r2SCAN meta-GGA gives B₉OsRe₃Ru₂ [P6₃mc, no. 186] a net moment per formula unit of 0.00 μB.
r2SCAN meta-GGA gives TiPdAg2 [P2/m] (remark: the magnetic order is undecided) a net moment of 0.00 μB per formula unit.
PBE+U predicts that Bi₂EuO₉Ta₂ [Aea2, no. 41] (remark: another spin order may be lower) has a total spin moment of 7.0 μB/formula unit.
r2SCAN meta-GGA predicts that manganese(II) phosphide [P4̄m2, no. 115] has a net moment of 5.0 μB per formula unit.
r2SCAN+rVV10 gives LiO₄Rb₂Ta [Cmc2₁, no. 36] a magnetic moment of 0.00 μB per formula unit.
DFT-LDA predicts that γ-silver iodide has a magnetic moment of 0.00 μB per formula unit.
HSE06 hybrid DFT predicts that beta-tungsten oxide (O₂₉W₁₀) has a net moment of 0.00 μB/formula unit.
DFT (PBEsol) gives Al₄Cr₃In₄ [Cm, no. 8] (remark: not the ground state) a net moment of 6.13 μB per formula unit.
r2SCAN+rVV10 predicts that CeSb₂Te₆Tl₃ [C2/m, no. 12] has a total magnetic moment per formula unit of 0.00 μB.
r2SCAN meta-GGA gives Cr₄Si₇Zr₄ [I4/mmm, no. 139] a net magnetic moment per formula unit of 0.00 μB.
r2SCAN+D4 predicts that F₂GeH₄N₂ [C2/m, no. 12] has a magnetic moment of 0.00 μB per formula unit.
HLE16 predicts that MnPbTeO6 [P312] (remark: not the ground state) has a total magnetic moment of 3.00 μB per formula unit.
HSE06 hybrid DFT gives CaMgAgEu [F-43m] (remark: not the ground state) a net moment of 7.89 μB/formula unit.
r2SCAN+rVV10 predicts that NiCrF6 [R-3] has a magnetic moment of 0.00 μB/formula unit.
r2SCAN meta-GGA gives Ca₄Hf₄O₁₁ [Pm, no. 6] a net moment of 0.00 μB/formula unit.
r2SCAN meta-GGA predicts that Cd₂Pd₂U [I4/mmm, no. 139] has a net magnetic moment of 0.00 μB/formula unit.